Formula  Symmetry  System  Theory  Remark  Result
Ag2CuAsO4  P1  Cu_As, at the defect's most favorable μ limit  r2SCAN with HSE06 band edges  further charges may be stable  formation energy at the VBM for charge state -1 4.15 eV; formation energy at the VBM for charge state -2 5.72 eV
MgBeS2  I-42d  Al_Mg, at the defect's most favorable μ limit  r2SCAN with HSE06 band edges  further charges may be stable  formation energy at the VBM for charge state +1 -2.57 eV; formation energy at the VBM for charge state -1 5.88 eV